First-principles data

HSE06 run on Mn1 Na2 O4 Y1 in C2/c finished: calculated least direct gap = 3.90 eV